Simulation summary

- IrNiCrV (Pmmm): DFT-r2SCAN volume 12.6 Å³ per atom
- SnAuPd2 (Fm-3m): DFT-r2SCAN elastic constant (C11) 157 GPa, elastic constant (C12) 156 GPa, elastic constant (C44) 55.8 GPa
- PdNi3Zr2HfAs4 (Pm): DFT-r2SCAN field gradient Vzz (Hf) -9.75 ×10²¹ V/m², field gradient's asymmetry (Hf) 0.68, quadrupole coupling size (Hf) 795 MHz, highest NQR line (Hf) 162 MHz
- TiPbAs2O8 (C2/m): DFT-PBEsol volume 14.0 Å³ per atom